| Formula | Symmetry | Functional | Remark | Total spin moment [μB per formula unit] |
|---|---|---|---|---|
| FeGaMg | C2/m | r2SCAN | the magnetic order is undecided | 0.00 |
| NaCl-type AsY | - | r2SCAN | - | 0.00 |
| Co11Si5V4 | R-3m | PBE | another spin order may be lower | 14.98 |
| GdZn3 | Pnma | PBE | - | 7.29 |
| Mn11Nb4V3 | P4/mmm | r2SCAN | - | 1.65 |
| α-NaO3V | - | r2SCAN | - | 0.00 |
| Dy2Ge2O7 | Fd-3m | r2SCAN | 4f moments left out | 0.00 |
| Ag2Au8Cr | P-1 | rMS-RPBEl | not the ground state | 4.12 |
| B3MgO7V | Cmme | PBE+U | - | 0.00 |
| CrCsTe2 | R3m | MN15 | other calculations of this phase find no net moment | 3.0 |
| STaTe | P3m1 | r²SCAN+rVV10 | - | 0.00 |
| AgAlF5OTl | Imma | r²SCAN+rVV10 | - | 0.00 |
| CrMoTa2 | P4/mmm | r2SCAN | - | 0.00 |
| Gd3YAl4O12 | Pm | r2SCAN | - | 7.0 |
| K2HgGeTe4 | I-42m | HSE06 | - | 0.00 |
| Co2Rh3Ru | P3m1 | PBEsol | another spin order may be lower | 3.20 |